TaCrMg2N4 (space group P2/m); SevenNet-0 (machine-learned potential); conventional cell volume (Z = 1): 83.20 Å³
Mo3W2S2Se8 (space group Cm); PET-MAD-S 1.6+D3(BJ) (machine-learned potential); unit cell volume (30 atoms): 603.3 Å³; volume per atom: 20.11 Å³
Y2NAs (space group P3m1); DFT (LDA); volume of the unit cell: 93.51 Å³; number of atoms in the cell: 4; volume per atom: 23.38 Å³
Mg3BN3 (space group P4/mmm); DFT-HSE06; conventional cell volume: 74.53 Å³; number of formula units Z: 1